Simulation summary

r²SCAN run on MgPdAuIn in F-43m finished: density of states at the Fermi level with spin-orbit coupling = 0.28 per eV per atom
r²SCAN run on Sr3Ir2In3 in Cmcm finished: density of states at the Fermi level with spin-orbit coupling = 0.68 per eV per atom
r²SCAN run on NiIrCu in Cmcm finished: density of states at the Fermi level with spin-orbit coupling = 0.94 per eV per atom, SOC-corrected cohesive energy = 4.88 eV per atom
r²SCAN run on IrPt3 in R-3m finished: density of states at the Fermi level with spin-orbit coupling = 1.46 per eV per atom, SOC-corrected cohesive energy = 5.42 eV per atom
r²SCAN run on TiTaWRu in P4mm finished: density of states at the Fermi level with spin-orbit coupling = 0.54 per eV per atom, SOC-corrected cohesive energy = 6.84 eV per atom
r2SCAN+rVV10 run on TiTa4S10 in R3m finished: density of states at the Fermi level with spin-orbit coupling = 0.52 per eV per atom, SOC-corrected cohesive energy = 5.70 eV per atom
r²SCAN run on Ca5Pt4Ag in P4/mmm finished: density of states at the Fermi level with spin-orbit coupling = 0.19 per eV per atom
r²SCAN run on ReGe2 in C2/m finished: density of states at the Fermi level with spin-orbit coupling = 0.31 per eV per atom
r²SCAN run on TaCrNi14 in P4/mmm finished: density of states at the Fermi level with spin-orbit coupling = 1.20 per eV per atom, SOC-corrected cohesive energy = 4.73 eV per atom
r²SCAN run on Cu2TeS in R3m finished: density of states at the Fermi level with spin-orbit coupling = 0.81 per eV per atom
r²SCAN run on Hf2Ge in P-62m finished: density of states at the Fermi level with spin-orbit coupling = 0.35 per eV per atom
r2SCAN+rVV10 run on InUI6 in C2/m finished: density of states at the Fermi level with spin-orbit coupling = 0.26 per eV per atom
r²SCAN run on TaCrPt2 in P4/mmm finished: density of states at the Fermi level with spin-orbit coupling = 0.84 per eV per atom, SOC-corrected cohesive energy = 5.85 eV per atom
r²SCAN run on RbBi2F8 in C2/m finished: density of states at the Fermi level with spin-orbit coupling = 0.23 per eV per atom
r2SCAN+rVV10 run on TiTe2 in P63mc finished: density of states at the Fermi level with spin-orbit coupling = 0.48 per eV per atom
r²SCAN run on Sc2TaRu3 in P4/mmm finished: density of states at the Fermi level with spin-orbit coupling = 0.26 per eV per atom, SOC-corrected cohesive energy = 6.31 eV per atom